First-principles data

Sr2PbV2O8 [R3m] by r2SCAN => unit cell volume (hexagonal axes) 554.6 Å³, number of formula units Z 3
orthorhombic Zn3SSe2 [Cmc21] by r2SCAN => conventional cell volume (Z = 4) 519.2 Å³, volume per atom 21.63 Å³
orthorhombic Cs2IrOCl5 [Cmcm] by r2SCAN => cell volume V (36 atoms) 1037 Å³
Ga3AsSb2 [P63mc] by PET-OMat-S (machine-learned potential) => cell volume V (12 atoms) 335.7 Å³, volume per atom 27.97 Å³
monoclinic LiAgCSe3 [Cc] by PBEsol => conventional cell volume 493.7 Å³, number of atoms in the cell 24
LiCuS [P4/nmm] by PET-OMat-S (machine-learned potential) => cell volume (6 atoms) 86.71 Å³, volume per atom 14.45 Å³
trigonal Pd9Al2Cd [P-3m1] by HISS => cell volume 180.0 Å³, number of atoms in the cell 12, volume per atom 15.00 Å³
orthorhombic MgZnO2 [Pmn21] by rigid-ion Morse (force field) => unit cell volume (8 atoms) 94.76 Å³, volume per atom 11.84 Å³
trigonal Pb2CdI6 [P3m1] by LDA => cell volume (9 atoms) 335.3 Å³
Hg2Tl4TeO [P2/m] by r2SCAN (remark: doubtful: it relaxed to a cell whose proportions differ from the given one's by over 8%) => volume of the conventional unit cell 250.8 Å³, number of atoms in the cell 8, volume per atom 31.35 Å³
monoclinic Sr2GeF8 [C2/m] by PET-MAD-S 1.6 (machine-learned potential) => cell volume V 324.9 Å³, number of formula units Z 2, volume per atom 14.77 Å³
GaVO4 [Cmcm] by HSEsol => volume of the unit cell 268.8 Å³, number of formula units Z 4, volume per atom 11.20 Å³
SrCu2O3 [Cmmm] by PBEsol => volume of the conventional unit cell 157.3 Å³, number of formula units Z 2
rhombohedral BaMg2Pt [R3m] by r2SCAN => volume of the unit cell (hexagonal axes, 12 atoms) 340.9 Å³
rhombohedral CrIrF6 [R-3] by r²SCAN+U => volume of the unit cell (hexagonal axes) 283.7 Å³, number of atoms in the cell 24
SnAsS3 [R-3] by rev-vdW-DF2 => unit cell volume (hexagonal axes, Z = 6) 761.7 Å³, volume per atom 25.39 Å³
orthorhombic Sn3SiO8 [C222] by r2SCAN => conventional cell volume 293.2 Å³, number of formula units Z 2
α-zinc diphosphide [P43212] by r2SCAN => volume of the conventional unit cell (Z = 8) 471.4 Å³
ZrSi5N8 [F-43m] by PBE0 => cell volume (56 atoms) 509.3 Å³, volume per atom 9.095 Å³
orthorhombic CsYHgSe3 [Cmcm] by r²SCAN+rVV10 => cell volume 740.9 Å³, number of atoms in the cell 24, volume per atom 30.87 Å³
orthorhombic Lu12AsPS8 [Amm2] by HISS => unit-cell volume 903.7 Å³, number of formula units Z 2
hexagonal Co3Mn [P-6m2] by SevenNet-0 (machine-learned potential) => unit-cell volume (4 atoms) 41.42 Å³
tetragonal Pb2VO4 [I4/mmm] by TM => cell volume (Z = 2) 190.0 Å³
tetragonal Tl6SI4 [P4/mnc] by r2SCAN => cell volume V (Z = 2) 853.6 Å³, volume per atom 38.80 Å³